DFT results

tetragonal Cs2TaOI5 (space group I4mm); LDA; cell volume (Z = 2): 665.3 Å³
tetragonal TlInSb2 (space group P4/mmm); LDA; cell volume (4 atoms): 109.5 Å³; volume per atom: 27.37 Å³
monoclinic NiTi2Te4 (space group C2/m); r²SCAN; cell volume: 326.8 Å³; number of atoms in the cell: 14
monoclinic Zn2PbSeS3 (space group Cm); PBEsol+D3; cell volume (14 atoms): 310.6 Å³
orthorhombic Ag2Te (disilver telluride) (space group P212121); r2SCAN+rVV10; cell volume (Z = 4): 272.6 Å³; volume per atom: 22.72 Å³
zircon-type ytterbium vanadate; RPBE; cell volume: 333.1 Å³; number of formula units Z: 4
V3Si (space group P4/mmm); AM05; cell volume: 51.02 Å³; number of atoms in the cell: 4
monoclinic Rb2TaBr4Cl2 (space group C2/m); r2SCAN+rVV10; cell volume: 546.3 Å³; number of formula units Z: 2
tetragonal WMoO6 (space group P4/mmm); PBE; cell volume (8 atoms): 111.4 Å³
trigonal Tl2LiTiCl6 (space group P-3m1); HSE06; cell volume (10 atoms): 268.7 Å³
orthorhombic InAl3P3As (space group Pmm2); BEEF-vdW; cell volume: 182.9 Å³; number of formula units Z: 1
SnGe (space group C2/m); PBEsol; cell volume: 456.4 Å³; number of formula units Z: 8
hexagonal ErPdIn (space group P-62m); r2SCAN+rVV10; cell volume: 187.9 Å³; number of formula units Z: 3
cubic Nd3SiN (space group Pm-3m); LDA+U; cell volume (Z = 1): 110.1 Å³
orthorhombic InAl3P4 (space group Amm2); MACE-MPA-0 (machine-learned potential); cell volume: 353.7 Å³; number of atoms in the cell: 16
triclinic Ag2ZnSiS2Se2 (space group P1); MACE-MPA-0 (machine-learned potential); cell volume (8 atoms): 185.7 Å³
rhombohedral Pb3CdS4 (space group R-3m); PET-OMat-S (machine-learned potential); cell volume (hexagonal axes): 609.5 Å³; number of atoms in the cell: 24; volume per atom: 25.40 Å³
alpha-beryllium diiodide (space group Ibam); MACE-MPA-0+D3(BJ) (machine-learned potential); cell volume: 385.8 Å³; number of atoms in the cell: 12; volume per atom: 32.15 Å³
A-type dicerium trioxide; revPBE+D3; cell volume (5 atoms): 75.55 Å³
monoclinic Ti6N5 (space group C2/m); r²SCAN; cell volume (22 atoms): 226.8 Å³
monoclinic SnSSe (space group Pm); r2SCAN+D3(BJ); cell volume (Z = 4): 296.5 Å³; volume per atom: 24.71 Å³
tetragonal Y4Pd4AlBi (space group P4/m); PBE; cell volume: 223.5 Å³; number of formula units Z: 1
orthorhombic dicalcium silicide; r2SCAN+rVV10; cell volume: 327.1 Å³; number of atoms in the cell: 12
Heusler FeNi2Si (space group Fm-3m); PBEsol; cell volume: 173.4 Å³; number of atoms in the cell: 16; volume per atom: 10.84 Å³